rhombohedral V₂IrC in R3m, rhombohedral by DFT (PBEsol) → resistivity times mean free path, ρλ (mean over directions) 12.62 10⁻¹⁶ Ω m², resistivity times mean free path, ρλ (in the basal plane) 11.19 10⁻¹⁶ Ω m², resistivity times mean free path, ρλ (along c) 16.93 10⁻¹⁶ Ω m², Poisson's ratio (Hill average) 0.271, longitudinal speed of sound in a polycrystal 6.698 km/s, transverse speed of sound in a polycrystal 3.754 km/s